{"compound": "Cs₂S₂O₆", "space_group": "P6₃mc, hexagonal", "method": "r2SCAN", "largest component of the Pockels tensor [pm/V]": 1.43, "(n³r)_max [pm/V]": 5.05, "maximum n³r/ε with ε along the applied field [pm/V]": 0.79}
{"compound": "In7S10", "space_group": "R32", "method": "r2SCAN and r2SCAN+rVV10", "largest component of the Pockels tensor [pm/V]": 1.62, "(n³r)_max [pm/V]": 20.7, "maximum n³r/ε with ε along the applied field [pm/V]": 2.20}
{"compound": "PtSi₃P₂", "space_group": "P1, triclinic", "method": "r2SCAN", "largest component of the Pockels tensor [pm/V]": 2.26, "(n³r)_max [pm/V]": 137, "maximum n³r/ε with ε along the applied field [pm/V]": 7.94}
{"compound": "SrHgO₂", "space_group": "R3̄m, rhombohedral", "method": "r2SCAN", "largest component of the Pockels tensor [pm/V]": 0.00, "(n³r)_max [pm/V]": 0.00, "maximum n³r/ε with ε along the applied field [pm/V]": 0.00}
{"compound": "ordered Mg₀.₂₅Hg₀.₂₅Zn₀.₅Se", "space_group": "I4̄2m, tetragonal", "method": "r2SCAN and r2SCAN+rVV10", "largest component of the Pockels tensor [pm/V]": 5.66, "(n³r)_max [pm/V]": 93.6, "maximum n³r/ε with ε along the applied field [pm/V]": 8.72}